DFT results

formula	symmetry	system	theory	result
Ni3VTe2Se2	Cmm2, No. 35	-	r2SCAN	B 39.8 GPa
Sc6SiAs2Se3	C2/m, No. 12	-	r2SCAN	ρ × λ (worst axis) 22.2 ×10⁻¹⁶ Ω m²
yttrium vanadium zinc nitride Y2VZnN	P4/mmm, No. 123	-	r²SCAN + SOC	spin part of the magnetisation 0.29 T
CuAu2GeSe4	I-4, No. 82	-	r2SCAN	copper 3d occupation number per atom 9.7; occupied Cu 3d band center relative to the Fermi level -2.28 eV; gold 5d occupation number per atom 9.6; occupied Au 5d band center relative to the Fermi level -3.58 eV; germanium 4s occupation number per atom 1.4; occupied Ge 4s band center relative to the Fermi level -9.67 eV
Ca0.5Sr1.5CuO3	Immm, No. 71	random alloy	r2SCAN	ΔH_f -2.33 eV atom⁻¹
potassium zinc telluride K2ZnTe2	Ibam, No. 72	(120) facet	r²SCAN+rVV10	γ_surf 0.30 J m-2
IrBi2	P31m	(0001) surface	r2SCAN	γ_surf 0.17 J m-2
cadmium magnesium telluride Cd5Mg2Te7	R3m, No. 160	-2.4% strain along the [0001] axis, no transverse cell relaxation	PBEsol	directional harmonic mean hole mass ⟨1/m_h*⟩⁻¹ 0.230 mₑ; energy difference ΔE with respect to the unstrained lattice 4.043 meV/atom; σ (uniaxial, tension positive) -1.555 GPa
Hf8Rh3Ag intermetallic	P4/mmm, No. 123	-	r2SCAN	⟨q_Bader⟩(Hf) 0.82 e; ⟨q_Bader⟩(Rh) -1.64 e; ⟨q_Bader⟩(Ag) -1.15 e
AgTl3P2Se2	P-4m2	-	r2SCAN	lowest zone-centre optic mode frequency (negative when imaginary) 25.14 cm-1
ZrAuGa intermetallic	P63mc, No. 186	-	r²SCAN+SOC	electronic density of states near the Fermi level (within about 0.2 eV) 0.282 states/eV per atom
molybdenum aluminum carbide Mo3Al2C	P4132, No. 213	-	r2SCAN	volume-normalized absorption cross section of a small nanosphere in water (400–700 nm) 14 μm²/μm³; volume-normalized absorption cross section of a small nanosphere in water (700–1350 nm) 4.5 μm²/μm³
bilayer with ZrS2 on top of W0.5Mo0.5S2	-	-	HSE06 with r²SCAN's spin-orbit shift	computed E_g(W0.5Mo0.5S2) 2.05 eV; computed E_g(ZrS2) 1.98 eV
magnesium aluminum bismuth oxide Mg2AlBiO6	R3, No. 146	-	r2SCAN	photon energy at which the absorption coefficient reaches 10 μm⁻¹ 2.822 eV; R(589 nm) 16.53 %; optical constant n at 589 nm 2.370; imaginary part of the refractive index at 589 nm 0.018; optical constant n at 193 nm 1.899; imaginary part of the refractive index at 193 nm 0.165
Mg5TiPd6	Cmmm	-	r2SCAN	titanium 3d occupation number per atom 2.8; occupied Ti 3d band center relative to the Fermi level -2.36 eV; palladium 4d occupation number per atom 9.5; occupied Pd 4d band center relative to the Fermi level -3.42 eV
Zr4Ti2C3S3	C2/c, No. 15	-	r2SCAN	zirconium 4d density of states at the Fermi energy per eV per zirconium atom 0.30; titanium 3d density of states at the Fermi energy per eV per titanium atom 0.49; carbon 2p density of states at the Fermi energy per eV per carbon atom 0.025; sulfur 3p density of states at the Fermi energy per eV per sulfur atom 0.028